[G0W0 with the Bethe-Salpeter equation (from r2SCAN)] Rb₂SeO₃ (P3̄m1): lowest G₀W₀-BSE excitation energy at Q = 0 = 5.48 eV, calculated electron–hole binding energy counted in the optical gap E_opt = 2.11 eV